Simulation summary

formula, symmetry, functional, heat of formation [eV atom⁻¹]
CuTiS2, R3m, r2SCAN, -1.10
Ba2SnO3, P2_1/c, r2SCAN, -2.38
LaSc5Ru6, Immm, r2SCAN, -0.47
ZrZn11, I4_1/amd, r2SCAN, -0.12
NbWS4, Cm, rev-vdW-DF2, -1.09
La3Pt5, C2/m, r2SCAN, -1.10
RbPdInF6, C2, r2SCAN, -2.34
Li2CeAcSe4, P2/m, r2SCAN+rVV10, -1.91